DFT results

According to DFT-r2SCAN, LiAgZnF4 (space group Imma) has a Li-site V_zz of 0.185 ×10²¹ V/m², an EFG asymmetry (Li) of 0.37, an unsigned quadrupole coupling constant (QCC) of Li of 0.179 MHz, a highest NQR transition frequency for Li of 0.092 MHz, an Ag-site V_zz of 6.77 ×10²¹ V/m² and an EFG asymmetry (Ag) of 0.22.

At the DFT-r2SCAN level, trigonal La6MnSn2S14 (space group P3, #143) shows an electron density-of-states effective mass of 3.7 mₑ, a CB effective density of states at 300 K of 1.8e+20 cm⁻³, a separation between the lowest conduction band and the next one of the same spin of 0.08 eV, an energy of the opposite-spin conduction band minimum above the CBM of 0.08 eV, an effective mass of holes of 5.7 mₑ and a hole DOS effective mass of 5.6 mₑ.

At the DFT-r2SCAN level, a (101) slab of orthorhombic ZnCoPdO4 (space group Imma, #74) (Co-terminated, with Zn beneath, from the bulk band edges) shows a surface EA of 3.0 eV.

At the r2SCAN+U level, CaMo2O(PO4)2 (space group Pnma) shows a mean Ca Bader volume of 12.7 Å^3, a mean Mo Bader volume of 13.5 Å^3, a mean P Bader volume of 2.8 Å^3 and a mean O Bader volume of 14.9 Å^3.